First-principles data

| Crystal | Symmetry | Functional | Result | measured |
|---|---|---|---|---|
| InS | I4/mmm | r2SCAN meta-GGA | enthalpy of formation -0.7 eV atom⁻¹ | InS (Pnnm): formation enthalpy -138.1 kJ/mol (298.15 K) |
| Ba2ThCd2Sb4 | C2/m | r2SCAN+rVV10 | average Bader volume of Ba 29.7 Å^3; average Bader volume of Th 25.0 Å^3; average Bader volume of Cd 23.1 Å^3; average Bader volume of Sb 42.2 Å^3 | - |